V2MnFe (P4/mmm)
functional: MACE-MPA-0 (machine-learned potential)
cell volume V (4 atoms): 47.13 Å³

Rh2VSn (I4/mmm)
functional: r2SCAN
unit cell volume: 121.8 Å³
number of atoms in the cell: 8
volume per atom: 15.23 Å³